First-principles data

crystal; symmetry; functional; remark; result
ScHf3C2Te2; P-6m2; hybrid DFT (HSE06); doubtful: it includes the strain energy of another functional's geometry; formation enthalpy -1.01 eV per atom
Fe4ZnGe; C2/m; DFT (r2SCAN); -; "magnetic moment at the Zn site -0.06 μ_B; magnetic moment at the Ge site -0.04 μ_B"
InBiS2; C2/c; MACE-MPA-0 (machine-learned potential); -; lowest optical phonon frequency at Γ (imaginary shown as negative) -60.45 cm-1
RbCsMgBrCl3; I4mm; PBEsol+D3(BJ)+SOC; -; lowest optical phonon frequency at Γ (imaginary shown as negative) 48.50 cm-1